First-principles data

| crystal | space group | system | functional | remark | result |
|---|---|---|---|---|---|
| Ra2B5O9I | Pnn2, no. 34 | H in an interstitial position | r²SCAN with HSE06 band edges | - | transition level above valence band (+1/-1) 3.14 eV; transition level below conduction band (+1/-1) 2.21 eV |
| Ba3In2P4 | C2/c, no. 15 | antisite P on the In sublattice | HSE06 | - | transition level above valence band (+2/0) 0.61 eV; transition level below conduction band (+2/0) 1.21 eV; transition level above valence band (0/-2) 1.44 eV; transition level below conduction band (0/-2) 0.38 eV |
| chalcopyrite MgSnSb2 | - | missing Mg atom | r²SCAN+rVV10 with HSE06 band edges | - | transition level above valence band (0/-2) 0.34 eV; transition level below conduction band (0/-2) 0.68 eV |
| ordered Cd0.75Zn0.25Te | P-43m, no. 215 | antisite Te on the Zn sublattice | DD-RSH-CAM | - | transition level above valence band (-1/-2) 1.69 eV; transition level below conduction band (-1/-2) 0.43 eV |
| ordered BeGeAs1.5P0.5 | C2, no. 5 | missing P atom | HSE06 | - | transition level above valence band (+1/0) 0.33 eV; transition level below conduction band (+1/0) 0.99 eV; transition level above valence band (0/-1) 0.70 eV; transition level below conduction band (0/-1) 0.62 eV |
| ordered Cd0.5Zn0.5Se | Cm, no. 8 | F on the Se site, crystallographic site 2a located at 0.44, 0, 0.79 | HSE06 | - | transition level above valence band (+1/-1) 1.72 eV; transition level below conduction band (+1/-1) 0.12 eV |
| AgCuZnSiTe4 | I-4, no. 82 | N on the Te site | r²SCAN+rVV10 with HSE06 band edges | - | transition level above valence band (0/-1) 0.04 eV; transition level below conduction band (0/-1) 0.94 eV |
| Na2PdO2 | Immm, no. 71 | antisite Na on the Pd sublattice | r²SCAN with HSE06 band edges | - | transition level above valence band (0/-1) 1.15 eV; transition level below conduction band (0/-1) 1.96 eV |
| ordered AgIn0.5Ga0.5Te2 | I-4, no. 82 | missing Te atom | DD-RSH-CAM | - | transition level above valence band (+2/0) 0.34 eV; transition level below conduction band (+2/0) 1.07 eV; transition level above valence band (0/-1) 0.89 eV; transition level below conduction band (0/-1) 0.52 eV; transition level above valence band (-1/-2) 1.00 eV; transition level below conduction band (-1/-2) 0.41 eV |
| monoclinic HfO2 | P21/c | F on O's site next to Y on Hf's site | PBE0 | at or just beyond a band edge in HSE06 | transition level above valence band (-1/-2) 6.19 eV; transition level below conduction band (-1/-2) 0.26 eV |
| BeAl2SiN4 | I-42m | O on N's site | HSE06 | - | transition level above valence band (+1/0) 4.62 eV; transition level below conduction band (+1/0) 0.07 eV |
| 4H-SiC | P63mc | B on C's site next to Ga on Si's site | r²SCAN | B_C–Ga_Si(+4) can rearrange into a lower defect; B_C–Ga_Si(+4) may not be converged; at or just beyond a band edge in HSE06 | transition level above valence band (+4/0) -0.44 eV |
| α-quartz silica | P3221, no. 154 | complex formed by H in an interstitial position and Al on the Si site | PBE0 | Al_Si–H_i(-2) is lower with its parts further apart | transition level above valence band (0/-2) 6.95 eV |
| BaIn2O4 | P21/m, no. 11 | F on the O site, at (0.04, 0.25, 0.69) on a 2e lattice site | r²SCAN with HSE06 band edges | - | transition level above valence band (+1/0) 3.67 eV; transition level below conduction band (+1/0) 0.03 eV |
| Bi4V2O11 | P-1, no. 2 | Pb on the Bi site, atomic position 2i: 0.26, 0.09, 0.35 | r²SCAN with HSE06 band edges | - | transition level above valence band (+1/-1) 1.15 eV; transition level below conduction band (+1/-1) 2.15 eV |
| BaTa2O6 | P-31m | F on O's site | HSE06 | further charges may be stable | transition level above valence band (+1/-1) 4.84 eV; transition level below conduction band (+1/-1) 1.10 eV |